Calculated properties

formula & space group & case & method & remark & result \\
\hline
Ba1 O3 Te1 & P21/m, No. 11 & mobile electrons & HSE06 with spin–orbit coupling & - & thermoelectric power (TEP) at 900 K with doping of 1e+18 per cubic centimetre -739 μV/K; thermoelectric power (TEP) at 900 K with doping of 1e+19 per cubic centimetre -541 μV/K; thermoelectric power (TEP) at 900 K with doping of 1e+20 per cubic centimetre -342 μV/K; thermoelectric power (TEP) at 900 K with doping of 1e+21 per cubic centimetre -143 μV/K \\
Hf2 In1 Pt2 Sb1 & I-42d, No. 122 & mobile electrons & r2SCAN with spin–orbit coupling & The undoped crystal's own electrons and holes change the coefficient by 10 μV/K or more up to 10¹⁸ per cm³ at 900 K, and the second set's often at heavier doping and lower temperature too. Those values hang on the gap, and on giving electrons and holes the same relaxation time. HSE06 gives these bands a gap of 1.10 eV & thermoelectric power (TEP) at 900 K with doping of 1e+18 per cubic centimetre -355 μV/K; thermoelectric power (TEP) at 900 K with doping of 1e+19 per cubic centimetre -510 μV/K; thermoelectric power (TEP) at 900 K with doping of 1e+20 per cubic centimetre -322 μV/K; thermoelectric power (TEP) at 900 K with doping of 1e+21 per cubic centimetre -140 μV/K \\
cristobalite-like GeSe2 & I-42d, No. 122 & p-type conduction & HSE06 with spin–orbit coupling & - & thermoelectric power (TEP) at 900 K with doping of 1e+18 per cubic centimetre 711 μV/K; thermoelectric power (TEP) at 900 K with doping of 1e+19 per cubic centimetre 513 μV/K; thermoelectric power (TEP) at 900 K with doping of 1e+20 per cubic centimetre 324 μV/K; thermoelectric power (TEP) at 900 K with doping of 1e+21 per cubic centimetre 167 μV/K \\
weberite-type Na2ZnAlF7 & - & mobile electrons & r2SCAN with spin–orbit coupling & - & thermoelectric power (TEP) at 900 K with doping of 1e+18 per cubic centimetre -561 μV/K; thermoelectric power (TEP) at 900 K with doping of 1e+19 per cubic centimetre -364 μV/K; thermoelectric power (TEP) at 900 K with doping of 1e+20 per cubic centimetre -177 μV/K \\
Ag3In(AsO4)2 & C2/m & holes & r2SCAN with spin–orbit coupling & The undoped crystal's own electrons and holes change the coefficient by 10 μV/K or more up to 10¹⁸ per cm³ at 600 K and up to 10¹⁹ at 900 K, and the second set's often at heavier doping and lower temperature too. Those values, of which some even have their sign reversed, hang on the gap, and on giving electrons and holes the same relaxation time. r2SCAN usually makes a gap too narrow. HSE06 gives these bands a gap of 2.00 eV & thermoelectric power (TEP) at 900 K with doping of 1e+18 per cubic centimetre -414 μV/K; thermoelectric power (TEP) at 900 K with doping of 1e+19 per cubic centimetre 208 μV/K; thermoelectric power (TEP) at 900 K with doping of 1e+20 per cubic centimetre 398 μV/K; thermoelectric power (TEP) at 900 K with doping of 1e+21 per cubic centimetre 203 μV/K \\
K3B6O10Cl & R3m & holes & r2SCAN with spin–orbit coupling & The holes are so heavy that they may hop rather than move in bands, which the calculation assumes & thermoelectric power (TEP) at 900 K with doping of 1e+18 per cubic centimetre 891 μV/K; thermoelectric power (TEP) at 900 K with doping of 1e+19 per cubic centimetre 692 μV/K; thermoelectric power (TEP) at 900 K with doping of 1e+20 per cubic centimetre 494 μV/K; thermoelectric power (TEP) at 900 K with doping of 1e+21 per cubic centimetre 296 μV/K \\
La2O2(CN2) & P-3m1 & holes & HSE06 with spin–orbit coupling & - & thermoelectric power (TEP) at 900 K with doping of 1e+18 per cubic centimetre 872 μV/K; thermoelectric power (TEP) at 900 K with doping of 1e+19 per cubic centimetre 673 μV/K; thermoelectric power (TEP) at 900 K with doping of 1e+20 per cubic centimetre 475 μV/K; thermoelectric power (TEP) at 900 K with doping of 1e+21 per cubic centimetre 275 μV/K \\
tetragonal CsAgCl2 & - & mobile electrons & HSE06 with spin–orbit coupling & - & thermoelectric power (TEP) at 900 K with doping of 1e+18 per cubic centimetre -506 μV/K; thermoelectric power (TEP) at 900 K with doping of 1e+19 per cubic centimetre -310 μV/K; thermoelectric power (TEP) at 900 K with doping of 1e+20 per cubic centimetre -134 μV/K \\
zircon-type LuVO4 & I41/amd & electrons & r2SCAN with spin–orbit coupling & - & thermoelectric power (TEP) at 900 K with doping of 1e+18 per cubic centimetre -664 μV/K; thermoelectric power (TEP) at 900 K with doping of 1e+19 per cubic centimetre -466 μV/K; thermoelectric power (TEP) at 900 K with doping of 1e+20 per cubic centimetre -272 μV/K; thermoelectric power (TEP) at 900 K with doping of 1e+21 per cubic centimetre -106 μV/K \\
Ca3 O4 Zn1 & Cmmm, No. 65 & p-type conduction & r2SCAN with spin–orbit coupling & - & thermoelectric power (TEP) at 900 K with doping of 1e+18 per cubic centimetre 886 μV/K; thermoelectric power (TEP) at 900 K with doping of 1e+19 per cubic centimetre 688 μV/K; thermoelectric power (TEP) at 900 K with doping of 1e+20 per cubic centimetre 490 μV/K; thermoelectric power (TEP) at 900 K with doping of 1e+21 per cubic centimetre 295 μV/K \\
K2Cd2O3 & P21/c & electrons & r2SCAN with spin–orbit coupling & - & thermoelectric power (TEP) at 900 K with doping of 1e+18 per cubic centimetre -463 μV/K; thermoelectric power (TEP) at 900 K with doping of 1e+19 per cubic centimetre -272 μV/K; thermoelectric power (TEP) at 900 K with doping of 1e+20 per cubic centimetre -111 μV/K \\
Sr2CaSnSe4 & P2/m & electrons & HSE06 with spin–orbit coupling & - & thermoelectric power (TEP) at 900 K with doping of 1e+18 per cubic centimetre -653 μV/K; thermoelectric power (TEP) at 900 K with doping of 1e+19 per cubic centimetre -456 μV/K; thermoelectric power (TEP) at 900 K with doping of 1e+20 per cubic centimetre -269 μV/K; thermoelectric power (TEP) at 900 K with doping of 1e+21 per cubic centimetre -111 μV/K \\
Bi2 O1 S2 & Cmc21, No. 36 & p-type conduction & HSE06 with spin–orbit coupling & - & thermoelectric power (TEP) at 900 K with doping of 1e+18 per cubic centimetre 645 μV/K; thermoelectric power (TEP) at 900 K with doping of 1e+19 per cubic centimetre 449 μV/K; thermoelectric power (TEP) at 900 K with doping of 1e+20 per cubic centimetre 257 μV/K; thermoelectric power (TEP) at 900 K with doping of 1e+21 per cubic centimetre 103 μV/K \\
F1 La1 Se1 & P-6m2, No. 187 & p-type conduction & r2SCAN with spin–orbit coupling & - & thermoelectric power (TEP) at 900 K with doping of 1e+18 per cubic centimetre 685 μV/K; thermoelectric power (TEP) at 900 K with doping of 1e+19 per cubic centimetre 488 μV/K; thermoelectric power (TEP) at 900 K with doping of 1e+20 per cubic centimetre 296 μV/K; thermoelectric power (TEP) at 900 K with doping of 1e+21 per cubic centimetre 135 μV/K \\
Ca3 O7 Zr2 & Cmcm, No. 63 & p-type conduction & r2SCAN with spin–orbit coupling & - & thermoelectric power (TEP) at 900 K with doping of 1e+18 per cubic centimetre 833 μV/K; thermoelectric power (TEP) at 900 K with doping of 1e+19 per cubic centimetre 635 μV/K; thermoelectric power (TEP) at 900 K with doping of 1e+20 per cubic centimetre 437 μV/K; thermoelectric power (TEP) at 900 K with doping of 1e+21 per cubic centimetre 242 μV/K \\
Te2 Y1 & P4/nmm, No. 129 & p-type conduction & r2SCAN with spin–orbit coupling & The undoped crystal's own electrons and holes change the coefficient by 10 μV/K or more up to 10²⁰ per cm³ at 300 K, up to 10²¹ at 600 K and up to 10²¹ at 900 K, and the second set's often at heavier doping and lower temperature too. Those values hang on the overlap, and on giving electrons and holes the same relaxation time. r2SCAN can close a real gap & thermoelectric power (TEP) at 900 K with doping of 1e+18 per cubic centimetre 2 μV/K; thermoelectric power (TEP) at 900 K with doping of 1e+19 per cubic centimetre 2 μV/K; thermoelectric power (TEP) at 900 K with doping of 1e+20 per cubic centimetre 2 μV/K; thermoelectric power (TEP) at 900 K with doping of 1e+21 per cubic centimetre 0 μV/K \\